DFT results

We ran r2SCAN+rVV10 on Cs2 Hf1 Sc2 Se6 (C2/m, #12) and found that its energy above the convex hull is 0.0 meV atom⁻¹, its E$_{coh}$ is 4.81 eV per atom, its ρ is 5.02 g/cm3 and its energy of formation including the spin-orbit interaction is -1.817 eV per atom.
We ran DFT-r2SCAN on Ba2 F8 K1 La1 (I$\bar{4}$m2, #119) and found that its energy above the convex hull is 12 meV atom⁻¹, its E$_{coh}$ is 5.42 eV per atom and its ρ is 4.52 g/cm3.
When Rb2(OH)I (P21/m) is calculated with r2SCAN+rVV10, the energy above the convex hull is 6 meV atom⁻¹, the E$_{coh}$ is 3.21 eV per atom, the ρ is 3.63 g/cm3 and the energy of formation including the spin-orbit interaction is -1.546 eV per atom.
We ran r2SCAN+U on Ca1 Cs2 O7 U2 (I4/mmm, #139) and found that its energy above the convex hull is 44 meV atom⁻¹ and its ρ is 6.65 g/cm3.